Q: What does DFT-r2SCAN give for neutral Mo on the Ta site (Mo_Ta) (next to 1 Mo, 3 Ta and 4 W) in Mo2W4Ta3 (P-3m1, trigonal) (36-atom cell, from the pure elements)?
A: The defect formation enthalpy ΔHf is -0.08 eV.

Q: What does DFT-r2SCAN give for HgBa2PSb (P21/m, monoclinic)?
A: The theoretical bandgap is 0.51 eV.

Q: What does r²SCAN+rVV10 give for the (10-1) surface of Sr2SnGeTe4 (P2/m) (ending in SrGeTe2 over Te, from the bulk band edges)?
A: The surface ionization potential is 4.43 eV.

Q: What does DFT-r2SCAN give for K2CdSnCl6 (R3)?
A: The bulk modulus K is 28 GPa.